Computed values

1. RbCeSi2O6 (C2/c): hybrid DFT (HSE06) calculated band gap 4.42 eV
2. Mg2Te3O8 (C2/c): hybrid DFT (HSE06) calculated band gap 4.77 eV